First-principles data

Bi₂Sb₄S₃Te₆ (Cm), two-dimensional crystal, 2 layers; rVV10 (remark: doubtful); surface electron affinity χ: 4.89 eV
LaScF6 (Fm-3m), (100) surface, ending in F over LaScF4, from the bulk band edges; HSE06 hybrid DFT; surface electron affinity χ: 1.94 eV
CaTlSCl, sheet, two layers, parallel, Tl over Ca; HSE06 hybrid DFT (remark: doubtful); electron affinity χ: 6.00 eV
Ba4Sn3O10 (Cmce), (010) surface, ending in O over Ba and Sn, from the bulk band edges; r2SCAN meta-GGA; surface electron affinity χ: 0.91 eV